Within DFT (r2SCAN), Ba2ScTiS6 in R-3m is found to have a unscreened plasma energy of free electrons of 1.87 eV, a least unscreened plasma energy over polarisations of 1.45 eV, a lowest plasmon of 0.94 eV, a width of clear window above plasmon of 0.00 eV, a sunlight absorbed by an opaque piece of 71 % and a daylight through a 10 nm film of 59 %.
Within r2SCAN+rVV10, P63/mmc La (0001) on top of Pa-3 ZnSe2 (100) (remark: this method failed a lab check: work of separation) is found to have a work of separation of 4.13 J/m².